Calculated properties

Bi2 Pt4 Si1 (P4/nmm, #129), element: Pt; r2SCAN meta-GGA; avg. screening shift (Pt 4f7/2): 0.64 eV
P1 Pt1 Zr1 (P$\bar{6}$m2, #187), element: Pt; r2SCAN meta-GGA; avg. screening shift (Pt 4f7/2): 0.75 eV